{"formula": "Rb2Ni3S4", "sg": "Fmmm", "case": "temperature: 600, doping: 21", "xc": "r2SCAN with spin-orbit coupling", "electron transport effective mass at 600 K and a carrier density of 10²¹ cm⁻³ [m_e]": 1.78, "power factor S²σ at optimal electron doping at 600 K for a relaxation time of 10 fs [μW/(cm K²)]": 38.2, "best-axis power factor S²σ at optimal electron doping at 600 K for a relaxation time of 10 fs [μW/(cm K²)]": 44.5, "conductivity effective mass m*_c at 600 K for a hole concentration of 10²¹ cm⁻³ [m_e]": 6.38, "power factor S²σ at optimal hole doping at 600 K for a relaxation time of 10 fs [μW/(cm K²)]": 12.5, "p-type PF_max (best axis, 600 K, τ = 10 fs) [μW/(cm K²)]": 20.2}